At the r2SCAN+rVV10 level, Ba8As5Cl (space group I-4) shows an energy above hull of 0.0 meV/atom, a cohesive energy of 4.04 eV/atom and a density of 5.15 g/cm³.
Measurements on ZnP2 (P21/c) find a density of 3.55 g/cm³ (β, monoclinic). At the r2SCAN meta-GGA level, beta-ZnP<sub>2</sub> (space group P2<sub>1</sub>/c) shows an energy above hull of 0.0 meV/atom, a cohesive energy of 3.08 eV/atom and a density of 3.59 g/cm³.
According to r2SCAN+U, orthorhombic AmCe<sub>4</sub>O<sub>9</sub> (space group Imm2) (remark: One compound that might be among its lowest competing phases, Ce5Am11O24 (structure by analogy, space group P1, with 40 atoms in its primitive cell), went uncalculated, so the energy above the hull may be too low) has an energy above hull of 25 meV/atom.
At the r2SCAN+rVV10 level, monoclinic MoBaO<sub>4</sub>Cl (space group C2/m) shows an energy above hull of 128 meV/atom, a cohesive energy of 5.31 eV/atom and a density of 4.18 g/cm³.
At the r2SCAN+rVV10 level, monoclinic TlNaK<sub>2</sub>Br<sub>4</sub> (space group P2/m) shows an energy above hull of 31 meV/atom, a cohesive energy of 3.05 eV/atom, a density of 3.91 g/cm³ and a formation energy with spin-orbit coupling of -1.625 eV/atom.
At the r2SCAN meta-GGA level, trigonal Y<sub>6</sub>Ge<sub>3</sub>S<sub>14</sub> (space group P3) shows an energy above hull of 27 meV/atom, a cohesive energy of 5.05 eV/atom and a density of 4.04 g/cm³.
At the r2SCAN+rVV10 level, monoclinic C<sub>20</sub>H<sub>10</sub>F<sub>8</sub>N<sub>2</sub> (space group P2<sub>1</sub>) shows an energy above hull of 333 meV/atom, a cohesive energy of 5.25 eV/atom and a density of 1.82 g/cm³.
According to r2SCAN+rVV10, monoclinic C<sub>2</sub>H<sub>9</sub>Cl<sub>2</sub>N<sub>5</sub> (space group P2<sub>1</sub>/c) has an energy above hull of 47 meV/atom, a cohesive energy of 3.96 eV/atom and a density of 1.68 g/cm³.
At the r2SCAN meta-GGA level, orthorhombic Sc<sub>4</sub>O<sub>4</sub>S<sub>3</sub> (space group Amm2) shows an energy above hull of 52 meV/atom, a cohesive energy of 6.29 eV/atom and a density of 3.63 g/cm³.
At the r2SCAN+rVV10 level, orthorhombic AgRb<sub>2</sub>CsS<sub>2</sub> (space group Pnnm) shows an energy above hull of 0.0 meV/atom, a cohesive energy of 3.00 eV/atom and a density of 3.92 g/cm³.
According to r2SCAN+U+rVV10, tetragonal CuCaSrO<sub>2</sub>Br<sub>2</sub> (space group I4mm) has an energy above hull of 3 meV/atom and a density of 4.83 g/cm³.
According to r2SCAN meta-GGA, monoclinic NbSmO<sub>4</sub> (space group C2/c) (remark: 4f levels left out) has an energy above hull of 0.0 meV/atom and a density of 6.57 g/cm³.
According to r2SCAN+U, orthorhombic Mn<sub>3</sub>SiO<sub>4</sub>F<sub>2</sub> (space group Pnma) has an energy above hull of 0.0 meV/atom and a density of 4.05 g/cm³.
According to r2SCAN+rVV10, monoclinic TmPmCl<sub>3</sub> (space group C2/m) (remark: 4f levels left out) has an energy above hull of 5 meV/atom and a density of 5.38 g/cm³.
At the r2SCAN+rVV10 level, Bi2Ge2S5 (space group P-3m1) shows an energy above hull of 85 meV/atom, a cohesive energy of 3.48 eV/atom, a density of 5.75 g/cm³ and a formation energy with spin-orbit coupling of -0.232 eV/atom.
According to r2SCAN meta-GGA, monoclinic PuLaO<sub>5</sub> (space group C2/c) has an energy above hull of 52 meV/atom, a cohesive energy of 5.98 eV/atom, a density of 6.53 g/cm³ and a formation energy with spin-orbit coupling of -3.007 eV/atom.
According to r2SCAN+rVV10, orthorhombic HgCaSrAs<sub>2</sub> (space group Cmc2<sub>1</sub>) has an energy above hull of 0.0 meV/atom, a cohesive energy of 3.29 eV/atom, a density of 6.07 g/cm³ and a formation energy with spin-orbit coupling of -1.098 eV/atom.
At the r2SCAN+rVV10 level, Tl3Ce3PaS8 (space group R-3m) shows an energy above hull of 49 meV/atom, a cohesive energy of 5.14 eV/atom, a density of 5.66 g/cm³ and a formation energy with spin-orbit coupling of -1.666 eV/atom.
At the r2SCAN+rVV10 level, TlPbTmCl6 (space group P-31c) (remark: 4f levels left out) shows an energy above hull of 30 meV/atom, a density of 4.59 g/cm³ and a formation energy with spin-orbit coupling of -1.887 eV/atom.
At the r2SCAN+rVV10 level, monoclinic C<sub>16</sub>H<sub>20</sub>BrN (space group P2<sub>1</sub>) shows an energy above hull of 151 meV/atom, a cohesive energy of 4.72 eV/atom and a density of 1.50 g/cm³.
According to r2SCAN+U+rVV10, monoclinic MoAgRbBr<sub>6</sub> (space group C2/c) has an energy above hull of 73 meV/atom and a density of 4.12 g/cm³.
According to r2SCAN+rVV10, HgCd4Cl8 (space group C2/m) has an energy above hull of 38 meV/atom, a cohesive energy of 2.56 eV/atom, a density of 4.63 g/cm³ and a formation energy with spin-orbit coupling of -1.272 eV/atom.
According to r2SCAN+U+rVV10, KTiI3 (space group P1) has an energy above hull of 26 meV/atom, a density of 4.05 g/cm³ and a formation energy with spin-orbit coupling of -1.247 eV/atom.
At the r2SCAN+rVV10 level, monoclinic RuTlBr<sub>6</sub> (space group C2/m) shows an energy above hull of 38 meV/atom, a cohesive energy of 2.70 eV/atom, a density of 5.65 g/cm³ and a formation energy with spin-orbit coupling of -0.447 eV/atom.